DFT-r2SCAN gives melt-quenched amorphous SiMgOxNy (Si:Mg = 82:18, O:N = 86:14) (remark: a learned potential made the glass) an ε(0) of 5.630.